rhombohedral Bi2Te3 (space group R-3m) was studied in revPBE+D3, where its unit-cell volume (hexagonal axes, 15 atoms) equals 493.0 Å³ and its volume per atom equals 32.87 Å³.

Within DFT-PBEsol, In2C3N6 (space group R-3c, No. 167) is found to have a conventional cell volume (hexagonal axes, Z = 6) of 932.2 Å³.

In2S3 (space group R-3c) was studied in r²SCAN+rVV10, where its volume of the conventional unit cell (hexagonal axes) equals 661.5 Å³ and its number of formula units Z equals 6.

NaGaSTe (space group Cc, No. 9) was studied in DFT-PBEsol, where its volume of the unit cell (Z = 4) equals 435.1 Å³.

Within DFT-r2SCAN, BiCuO(AsO4) (space group P-1, No. 2) is found to have a unit-cell volume of 220.0 Å³ and a number of formula units Z of 2.

Within DFT-r2SCAN, YNiAl2Si (space group Cmmm, No. 65) is found to have a conventional cell volume of 355.4 Å³ and a number of formula units Z of 4.

UCoAl4 (space group P-62m) was studied in DFT-r2SCAN, where its unit cell volume equals 296.3 Å³ and its number of atoms in the cell equals 18.

Within DFT-r2SCAN, CrMoF6 (space group Fm-3m, No. 225) is found to have a cell volume V (Z = 4) of 489.3 Å³ and a volume per atom of 15.29 Å³.

Within DFT-HSE06, SnGe (space group C2/m, No. 12) is found to have a unit cell volume of 459.4 Å³ and a number of atoms in the cell of 16.

MgCdTe2 (space group R3m) was studied in PET-OMAD-S (machine-learned potential), where its unit-cell volume (hexagonal axes) equals 810.8 Å³ and its number of atoms in the cell equals 24.

LaFeSi (space group P4/nmm, No. 129) was studied in MACE-MPA-0 (machine-learned potential), where its volume of the unit cell equals 117.2 Å³, its number of formula units Z equals 2 and its volume per atom equals 19.54 Å³.

Within MACE-MPA-0 (machine-learned potential), YHgPb (space group P63mc) (remark: doubtful: it relaxed to a cell whose proportions differ from the given one's by over 8%) is found to have a cell volume V of 167.8 Å³ and a number of atoms in the cell of 6.

Within r²SCAN+rVV10, Ac4BiTe3 (space group I4/mmm, No. 139) is found to have a conventional cell volume (Z = 2) of 607.0 Å³ and a volume per atom of 37.94 Å³.

Within r²SCAN+rVV10, GeBi2Te4 (space group R3m) is found to have a volume of the conventional unit cell (hexagonal axes, 21 atoms) of 686.5 Å³.

lithium orthothiophosphate (space group P-43m, No. 215) was studied in SevenNet-0 (machine-learned potential), where its volume of the conventional unit cell equals 214.6 Å³ and its number of atoms in the cell equals 8.

Within mBEEF, rhombohedral potassium niobium oxide is found to have a unit cell volume (hexagonal axes) of 200.6 Å³ and a number of atoms in the cell of 15.

TiPt3Ag2 (space group Cmmm, No. 65) was studied in DFT-PBEsol, where its conventional cell volume (12 atoms) equals 184.2 Å³.

TiNi4Al5 (space group P4/mmm, No. 123) was studied in SevenNet-0 (machine-learned potential), where its unit-cell volume (10 atoms) equals 128.7 Å³ and its volume per atom equals 12.87 Å³.

Within DFT-r2SCAN, CuIn2AsS2 (space group I-4m2) is found to have a cell volume (Z = 2) of 282.5 Å³.

Within DFT-r2SCAN, GaSi (space group F-43m, No. 216) is found to have a unit-cell volume (8 atoms) of 175.6 Å³ and a volume per atom of 21.95 Å³.

LuPd2Ge (space group Pnma, No. 62) was studied in DFT-r2SCAN, where its volume of the unit cell equals 281.6 Å³ and its number of atoms in the cell equals 16.

Within DFT-HSE06, CaSn2Bi (space group P4/mmm, No. 123) is found to have a volume of the conventional unit cell (Z = 1) of 113.0 Å³.

Ag3Cl5F (space group P-1, No. 2) was studied in r²SCAN+rVV10, where its unit-cell volume equals 830.9 Å³ and its number of atoms in the cell equals 36.

VRu8Si7 (space group Pm-3m, No. 221) was studied in DFT-r2SCAN, where its unit-cell volume (Z = 1) equals 199.5 Å³.

Within DFT-PBEsol, Ta2TiGe3C6 (space group P3m1, No. 156) is found to have a unit cell volume of 153.7 Å³ and a number of formula units Z of 1.

LuCuSe2 (space group C2/m) was studied in PET-OMAD-S (machine-learned potential), where its volume of the conventional unit cell (Z = 4) equals 340.1 Å³.

HfTiRu2 (space group P4/mmm) was studied in DFT-r2SCAN, where its volume of the conventional unit cell equals 125.2 Å³, its number of atoms in the cell equals 8 and its volume per atom equals 15.65 Å³.

Within EAM (force field), TaCo2Al (space group Fm-3m, No. 225) is found to have a volume of the unit cell of 219.5 Å³ and a number of atoms in the cell of 16.

YSc5AlN7 (space group R3m, No. 160) was studied in r²SCAN+D3(BJ), where its unit cell volume (hexagonal axes) equals 472.7 Å³, its number of atoms in the cell equals 42 and its volume per atom equals 11.25 Å³.

Within MACE-MPA-0 (machine-learned potential), NbV5In2 (space group I4/mmm) is found to have a unit cell volume of 257.5 Å³, a number of formula units Z of 2 and a volume per atom of 16.10 Å³.

HfZr2C3 (space group I4/mmm, No. 139) was studied in DFT-PBE, where its unit cell volume (12 atoms) equals 154.7 Å³ and its volume per atom equals 12.89 Å³.

HfMo2 (space group P63/mmc, No. 194) was studied in r²SCAN+rVV10, where its unit cell volume (12 atoms) equals 213.8 Å³.